Task: estimate the PBEsol result for Ru$_{2}$Ta in I4$_{1}$/amd, #141.
Answer: volume of the conventional unit cell 353.7 Å³ and number of atoms in the cell 24

Task: estimate the r2SCAN+U result for TcMnBr$_{2}$Cl$_{4}$ in C2, #5.
Answer: unit cell volume 436.2 Å³ and number of atoms in the cell 16

Task: estimate the PBEsol result for B3AlN3As in Cm.
Answer: unit cell volume 139.7 Å³ and number of atoms in the cell 16

Task: estimate the PBEsol result for Sn$_{2}$Ta in P6$_{2}$22, #180.
Answer: conventional cell volume 181.8 Å³, number of formula units Z 3 and volume per atom 20.20 Å³

Task: estimate the r2SCAN result for Sn$_{4}$Se$_{2}$STe in Cmmm, #65.
Answer: unit cell volume 442.3 Å³ and number of formula units Z 2

Q: What does PBE give for IrW$_{2}$NbO$_{8}$ in Cmmm, #65?
A: The volume of the unit cell is 276.2 Å³ and the number of formula units Z is 2.

Task: estimate the PET-MAD-S 1.6 (machine-learned potential) result for Sr$_{2}$Cl$_{2}$BrI in R3m, #160.
Answer: unit cell volume (hexagonal axes) 620.0 Å³, number of atoms in the cell 18 and volume per atom 34.44 Å³

Task: estimate the r2SCAN+rVV10 result for BiCaNaO$_{3}$ in P3$_{1}$, #144.
Answer: unit cell volume (Z = 3) 258.7 Å³

Q: What does LDA give for BiTeF in P3m1 (remark: doubtful: it relaxed to a cell whose proportions differ from the given one's by over 8%)?
A: The unit-cell volume is 69.07 Å³ and the number of formula units Z is 1.

Q: What does WC give for B$_{3}$AlP$_{4}$ in P$\bar{4}$m2, #115?
A: The unit cell volume (8 atoms) is 108.2 Å³.

Task: estimate the r2SCAN result for SnCsBr$_{3}$ in I4/mcm, #140.
Answer: cell volume (Z = 4) 783.8 Å³

Task: estimate the r2SCAN result for Al$_{4}$TiC$_{4}$ in P$\bar{3}$m1, #164.
Answer: volume of the unit cell 200.2 Å³ and number of formula units Z 2

Q: What does rev-vdW-DF2 give for 1T-TiSe$_{2}$?
A: The volume of the unit cell is 64.35 Å³ and the number of formula units Z is 1.

Task: estimate the PBEsol result for Hg$_{2}$MgSe$_{3}$ in Cm, #8.
Answer: unit cell volume 334.6 Å³, number of formula units Z 2 and volume per atom 27.88 Å³

Q: What does r2SCAN+rVV10 give for ScAsTe in Pnma?
A: The volume of the conventional unit cell is 266.4 Å³ and the number of formula units Z is 4.

Task: estimate the r2SCAN result for ZnNbF6 in P312.
Answer: unit-cell volume (8 atoms) 102.1 Å³

Q: What does HSEsol give for CdTl$_{2}$SiSe$_{4}$ in I$\bar{4}$2m, #121?
A: The unit cell volume is 419.4 Å³ and the number of formula units Z is 2.

Q: What does LDA give for Au$_{2}$BaGe$_{2}$ in I4/mmm, #139?
A: The volume of the unit cell is 215.7 Å³, the number of formula units Z is 2 and the volume per atom is 21.57 Å³.

Q: What does r2SCAN+rVV10 give for KOH·2H$_{2}$O in Pmm2, #25?
A: The cell volume is 76.23 Å³, the number of formula units Z is 1 and the volume per atom is 8.470 Å³.

Q: What does r2SCAN+U give for VZrCsF$_{7}$ in Cmcm, #63?
A: The unit cell volume (Z = 4) is 629.2 Å³.

Task: estimate the r2SCAN+U result for V$_{2}$CuO$_{6}$ in C2/c, #15.
Answer: unit cell volume (36 atoms) 491.4 Å³

Q: What does PET-OMAD-S (machine-learned potential) give for Al$_{2}$GaScN$_{4}$ in Cmmm, #65?
A: The cell volume V is 149.7 Å³, the number of formula units Z is 2 and the volume per atom is 9.357 Å³.

Task: estimate the r2SCAN result for Ca$_{4}$Zn$_{2}$SbAsBi$_{2}$ in Cm, #8.
Answer: unit cell volume 551.4 Å³ and number of formula units Z 2

Task: estimate the r2SCAN+rVV10 result for PuLiKBr$_{5}$ in C2/c, #15.
Answer: cell volume (Z = 4) 1081 Å³